First-principles data

Ba3 In1 O9 Zr2 (space group P-3m1, No. 164) was studied in r2SCAN, where its density of states at the Fermi energy equals 0.49 per eV per atom.
Within r2SCAN with HSE06 band edges, O vacancy in Ba5SrO6 (space group C2/m) (site 8j at 0.24 0.34 0.74, in the growth that favours it most) (remark: further charges may be stable) is found to have a ΔHf (EF = E_VBM + Eg/2) of -1.63 eV.